DFT results

r2SCAN predicts that the (1-10) surface of SrRhF6 (P-1) (ending in F over F and F, from the bulk band edges) has a surface electron affinity of 7.60 eV.
PET-OMAD-S (machine-learned potential) predicts that BeCd2S3 (I-4m2) (remark: without LO-TO splitting) has a highest zone-center phonon of 521 cm⁻¹.